Calculated properties

1. Hf3Pd2Zn7 intermetallic (R-3m, No. 166): r2SCAN meta-GGA states at Fermi level with spin-orbit coupling 0.54 per eV per atom
2. CoGaB (P21/m): r2SCAN meta-GGA volume 11.0 Å³ per atom
3. Cu3AsS4 (P-43m), +2% uniaxial strain along [110], other dimensions held: HSE06 hybrid DFT energy relative to the unstrained cell 2.802 meV/atom, uniaxial stress, positive in tension 2.401 GPa
4. Tl3S2 (Pm), (20-1) surface: r²SCAN+rVV10 surface energy 0.33 J/m²
5. MgAgSb (I-4c2), interstitial H, in the growth that favours it most: r²SCAN with HSE06 band edges (remark: further charges may be stable) formation energy with Fermi level in mid gap 1.74 eV
6. bismuth titanium niobium oxide (BiTiNbO6) (Pna2_1, No. 33): HSEsol theoretical least direct gap 3.62 eV, theoretical band gap with spin-orbit coupling 3.54 eV, density 6.88 g/cm³, energy above competing phases 13 meV/atom
7. molybdenum phosphide (Mo12P7) (P-6, No. 174): r2SCAN meta-GGA absorption of a small sphere in water (400 to 700 nm) 11 μm²/μm³, absorption of a small sphere in water (700 to 1350 nm) 3.6 μm²/μm³
8. CsAl(SO4)2 (P-3m1, No. 164), negative charge carriers (e⁻): r²SCAN+SOC highest power factor over relaxation time (300 K) 3.0 ×10¹⁰ W/(m K² s), highest power factor over relaxation time (600 K) 8.3 ×10¹⁰ W/(m K² s), highest power factor over relaxation time (900 K) 15 ×10¹⁰ W/(m K² s)
9. strontium calcium hafnium oxide (SrCa3Hf4O12) (Pm, No. 6), point defect Hf_Ca, on the 1a site, fractional coordinates 0.48, 0, 0.51: r²SCAN with HSE06 band edges (remark: further charges may be stable) transition level above valence band (+2/+1) 5.37 eV, transition level below conduction band (+2/+1) 0.70 eV
10. Cs4AgSb2Cl12 (R-3m, No. 166): r²SCAN+rVV10 absorption of a small sphere in water (400 to 700 nm) 1.1 μm²/μm³, absorption of a small sphere in water (700 to 1350 nm) 3.0 μm²/μm³
11. MnRhPd14 intermetallic (Amm2, No. 38): r²SCAN+SOC spin magnetisation 0.54 T
12. Ti4Zn3Sn intermetallic (Pmma, No. 51): r2SCAN meta-GGA sizes of spin moments (with spin-orbit coupling, Ti) 0.77 μB
13. indium gallium zinc oxide (InGaZnO4) (P2/m, No. 10), Sn_Ga–H_i center, modeled as an ordered alloy: HSE06 hybrid DFT binding energy (positive if they attract) (Sn_Ga(+1) + H_i(+1) → Sn_Ga–H_i(+2)) -0.44 eV, binding energy (positive if they attract) (Sn_Ga(+1) + H_i(+1) + 2 e⁻ → Sn_Ga–H_i(0)) -0.17 eV
14. scandium niobium carbide (ScNb5C5) (C2/m, No. 12): r2SCAN meta-GGA absorption of a small sphere in water (400 to 700 nm) 12 μm²/μm³, absorption of a small sphere in water (700 to 1350 nm) 5.3 μm²/μm³
15. InTe (P-6m2), at 600 K: r²SCAN+rVV10 median speed (heat carriers along the best direction) 1.2 km/s, median lifetime (heat carriers along the best direction) 21 ps
16. amorphous Si0.8Zn0.2O1.8 on 4H-SiC: r²SCAN with hybrid band edges (remark: a learned potential made the glass) hole barrier 3.019 eV